Simulation summary

| Compound | Symmetry | Functional | Result |
|---|---|---|---|
| C12H7NO3 | P-1 | HSE06+D3 | conventional cell volume (46 atoms) 459.4 Å³ |
| GaCo2La2 | C2/c | r2SCAN | cell volume (20 atoms) 409.0 Å³ |
| CdMgO2 | I-42d | r²SCAN+D3(BJ)-ATM | conventional cell volume (16 atoms) 219.6 Å³ |
| Be2Hg2STe3 | Pmm2 | BLYP+D4 | conventional cell volume (8 atoms) 208.3 Å³ |
| Zn2CdMgO4 | I-4m2 | LDA | volume of the conventional unit cell 163.0 Å³; number of formula units Z 2 |
| BaScB2O6 | R-3 | MACE-MPA-0 (machine-learned potential) | volume of the unit cell (hexagonal axes) 406.4 Å³; number of atoms in the cell 30 |
| C18H12Br4 | P-1 | rVV10 | volume of the unit cell (34 atoms) 424.8 Å³ |
| Al4PtSc2Ge2 | I4/mmm | r2SCAN | volume of the unit cell 321.8 Å³; number of atoms in the cell 18 |